Computed values

Within r2SCAN, Y2FeC2 (C2/m) is found to have a nearest neighbours (Fe–C) of 1.90 Å and a nearest neighbours (Y–C) of 2.37 Å.

Sr6ScCr(BO3)6 (R-3) was studied in r2SCAN + spin-orbit coupling, where its spin magnetisation equals 0.09 T.